{"formula": "Y2AlSi2", "sg": "Immm", "xc": "r2SCAN, from the Fermi surface", "⟨ħω_p⟩ [eV]": 4.01}
{"formula": "tetragonal YC2", "sg": "I4/mmm", "case": "-2% uniaxial strain along [001]", "xc": "PW91", "average DOS within approximately ±0.2 eV of the Fermi level [states/eV per atom]": 0.250, "mean magnitude of the group velocity on the Fermi surface [10⁵ m/s]": 9.495, "strain energy per atom [meV/atom]": 8.757, "axial stress under uniaxial loading (tensile positive) [GPa]": -10.45}
{"formula": "3R-AgInO2", "case": "+1.5% biaxial strain in the (0001) plane", "xc": "PBEsol", "C33 [GPa]": 300.5, "C44 [GPa]": 12.24, "strain energy per atom [meV/atom]": 3.357, "average in-plane stress (tensile positive) [GPa]": 2.787, "ν_VRH": 0.376}
{"formula": "GdReO4I2", "sg": "C2221", "xc": "r2SCAN", "magnetic moment [μB/atom]": 0.0}
{"formula": "hexagonal K3Bi", "sg": "P63/mmc", "xc": "r2SCAN", "ρ [g cm⁻³]": 2.99, "energy above the lowest-energy combination of other phases [meV/atom]": -113, "energy of cohesion [eV atom⁻¹]": 1.72, "experimental value": "density = 2.98 g/cm³ (hexagonal, calculated density)"}
{"formula": "Nb4C2SCl2", "sg": "R3m", "xc": "r2SCAN+rVV10", "magnetic moment [μB/atom]": 0.0}
{"formula": "BaAuGaH4", "sg": "P63mc", "xc": "HSE06", "calculated direct band gap [eV]": 2.49}
{"formula": "K3TeO4F", "sg": "P-43m", "xc": "HSE06", "calculated direct band gap [eV]": 5.08}